Simulation summary

When ZnTaWN$_{3}$ (space group P3m1) is calculated with r2SCAN+rVV10, the unit cell volume (6 atoms) is 67.32 Å³.
We ran MACE-MPA-0 (machine-learned potential) on SrAg2GaS4 (space group I-42m) and found that its unit cell volume is 356.0 Å³ and its number of atoms in the cell is 16.
We ran r²SCAN on Sr$_{2}$Ag$_{3}$Al$_{4}$Si (space group P$\bar{4}$m2) and found that its volume of the unit cell (Z = 1) is 214.6 Å³.
When gold is calculated with MS2, the volume of the unit cell (4 atoms) is 67.52 Å³.
When Cu$_{2}$HgSnSe$_{3}$S (space group Cm) is calculated with r²SCAN, the volume of the unit cell (16 atoms) is 380.8 Å³.
We ran r²SCAN on LuMg$_{2}$Ni (space group Cmcm) and found that its cell volume is 331.0 Å³ and its number of atoms in the cell is 16.
When Cu3Au-type PdCu$_{3}$ is calculated with PET-OMAD-S (machine-learned potential), the cell volume is 48.83 Å³ and the number of formula units Z is 1.
When Hf4BC3 (space group Pm-3m) is calculated with GGA-PBEsol, the volume of the conventional unit cell is 100.2 Å³ and the number of formula units Z is 1.